Calculated properties

* B1 argentous fluoride: DFT (LDA) cell volume (Z = 4) 110.8 Å³